DFT results

* FeCuP₂O₇ (P1): PBEsol+U ω_LO,max 1186 cm⁻¹
* tetragonal PtS: r2SCAN pressure coefficient of the highest-frequency mode 4.5 cm-1/GPa, Grueneisen coefficient of the highest-lying vibrational mode 1.29, minimum Grüneisen coefficient of vibrational modes with wavenumbers of at least 50 cm-1 0.7, elastic bulk modulus 136 GPa
* TlCdHfF7 (Cmcm): r²SCAN shifted to the HSE06 gap direct absorption onset at α = 1 μm⁻¹ 6.38 eV, calculated optical absorption onset relative to E_g 0.02 eV, direct absorption onset at α = 10 μm⁻¹ 6.61 eV, coefficient of direct absorption for 589 nm light 0.00 per μm, maximum theoretical PV efficiency for a 0.5-micrometer-thick absorber (direct absorption only) 0.0 %
* 1T-NbS₂, uniaxial [11̄00] strain of +2.4%: PBEsol+DMFT largest persistent d-electron local moment in the paramagnet 0.171 μB, maximum instantaneous local moment of a d shell 1.675 μB, quasiparticle mass enhancement 1/Z 1.120